BaSn2 (space group P-3m1) | r²SCAN | magnetic moment per atom 0.00 μB per atom
BaSrSb2As2 (space group Pm), 121Sb Mössbauer spectrum | r2SCAN+rVV10 | average Mössbauer isomer shift (IS) referenced to InSb -1.24 mm/s
orthorhombic titanium vanadium boride (TiVB2) (space group Pmc21), superlattice with a 1 + 1 repeat | PBEsol | average volume per atom 9.6 Å^3/atom
Mg4WTe3O16 (space group C2), -1% biaxial strain in the (001) plane | r²SCAN | elastic strain energy 2.210 meV per atom | average in-plane normal stress (+ tensile, − compressive) -2.946 GPa